Computed values

DFT (r2SCAN) gives MgZnS2 [Pmc2_1] (600 K) an upper cut-off frequency enclosing 50% of the integrated spectral thermal conductivity κ(ω) of 50 cm⁻¹ and an upper cut-off frequency enclosing 90% of the integrated spectral thermal conductivity κ(ω) of 131 cm⁻¹.
DFT (r2SCAN) gives α-manganese selenide (300 K) an upper cut-off frequency enclosing 50% of the integrated spectral thermal conductivity κ(ω) of 66 cm⁻¹ and an upper cut-off frequency enclosing 90% of the integrated spectral thermal conductivity κ(ω) of 138 cm⁻¹.
DFT (r2SCAN) gives Ir2S3 (iridium(III) sulfide) [R-3c] (600 K) an upper cut-off frequency enclosing 50% of the integrated spectral thermal conductivity κ(ω) of 83 cm⁻¹ and an upper cut-off frequency enclosing 90% of the integrated spectral thermal conductivity κ(ω) of 142 cm⁻¹.
DFT (r2SCAN) gives La6Cu6O17 [P312] (300 K) an upper cut-off frequency enclosing 50% of the integrated spectral thermal conductivity κ(ω) of 45 cm⁻¹ and an upper cut-off frequency enclosing 90% of the integrated spectral thermal conductivity κ(ω) of 159 cm⁻¹.
DFT (r2SCAN) predicts that Ga3AlO6 [P-1] (300 K) has an upper cut-off frequency enclosing 50% of the integrated spectral thermal conductivity κ(ω) of 74 cm⁻¹ and an upper cut-off frequency enclosing 90% of the integrated spectral thermal conductivity κ(ω) of 175 cm⁻¹.
DFT (r2SCAN) predicts that ilmenite sodium antimonate (300 K) has an upper cut-off frequency enclosing 50% of the integrated spectral thermal conductivity κ(ω) of 75 cm⁻¹ and an upper cut-off frequency enclosing 90% of the integrated spectral thermal conductivity κ(ω) of 165 cm⁻¹.
r2SCAN+rVV10 gives Hg2As3Br [C2/c] (600 K) an upper cut-off frequency enclosing 50% of the integrated spectral thermal conductivity κ(ω) of 24 cm⁻¹ and an upper cut-off frequency enclosing 90% of the integrated spectral thermal conductivity κ(ω) of 170 cm⁻¹.
r2SCAN+rVV10 gives CdPtCl6 [P-31c] (300 K) an upper cut-off frequency enclosing 50% of the integrated spectral thermal conductivity κ(ω) of 27 cm⁻¹ and an upper cut-off frequency enclosing 90% of the integrated spectral thermal conductivity κ(ω) of 60 cm⁻¹.
DFT (r2SCAN) predicts that LiPr2OsO6 [P21/c] (at 600 K) has an upper cut-off frequency enclosing 50% of the integrated spectral thermal conductivity κ(ω) of 52 cm⁻¹ and an upper cut-off frequency enclosing 90% of the integrated spectral thermal conductivity κ(ω) of 137 cm⁻¹.
r2SCAN+rVV10 gives Ba4SiAs4 [P-43n] (600 K) an upper cut-off frequency enclosing 50% of the integrated spectral thermal conductivity κ(ω) of 23 cm⁻¹ and an upper cut-off frequency enclosing 90% of the integrated spectral thermal conductivity κ(ω) of 47 cm⁻¹.
r2SCAN+U gives Ca3Cr2Ti3O12 [Ia-3d] (600 K) an upper cut-off frequency enclosing 50% of the integrated spectral thermal conductivity κ(ω) of 59 cm⁻¹ and an upper cut-off frequency enclosing 90% of the integrated spectral thermal conductivity κ(ω) of 188 cm⁻¹.
r2SCAN+U gives LiFeGe2O6 [C2/c] (at 300 K) an upper cut-off frequency enclosing 50% of the integrated spectral thermal conductivity κ(ω) of 66 cm⁻¹ and an upper cut-off frequency enclosing 90% of the integrated spectral thermal conductivity κ(ω) of 163 cm⁻¹.
r2SCAN+rVV10 predicts that CsSr2Cl5 [Immm] (300 K) has an upper cut-off frequency enclosing 50% of the integrated spectral thermal conductivity κ(ω) of 43 cm⁻¹ and an upper cut-off frequency enclosing 90% of the integrated spectral thermal conductivity κ(ω) of 149 cm⁻¹.
DFT (r2SCAN) predicts that Sc6MoO12 [R-3] (600 K) has an upper cut-off frequency enclosing 50% of the integrated spectral thermal conductivity κ(ω) of 70 cm⁻¹ and an upper cut-off frequency enclosing 90% of the integrated spectral thermal conductivity κ(ω) of 282 cm⁻¹.
DFT (r2SCAN) gives monoclinic iron germanide (300 K) an upper cut-off frequency enclosing 50% of the integrated spectral thermal conductivity κ(ω) of 75 cm⁻¹ and an upper cut-off frequency enclosing 90% of the integrated spectral thermal conductivity κ(ω) of 206 cm⁻¹.
DFT (r2SCAN) predicts that Cd4Be3Si3O12S [P-43n] (600 K) has an upper cut-off frequency enclosing 50% of the integrated spectral thermal conductivity κ(ω) of 48 cm⁻¹ and an upper cut-off frequency enclosing 90% of the integrated spectral thermal conductivity κ(ω) of 153 cm⁻¹.